Cd1 Ga2 Se2 [R-3m] by r2SCAN meta-GGA => energy separation between the CBM and the opposite-spin conduction band edge 0.00 eV, splitting between the lowest and next conduction bands at the conduction band minimum 1.53 eV, minimum splitting between the top two valence bands near the VBM 2.85 eV, smallest principal effective mass of holes 0.44 m0, largest principal effective mass of holes 3.00 m0, splitting between the spin-up and spin-down valence band maxima 0.00 eV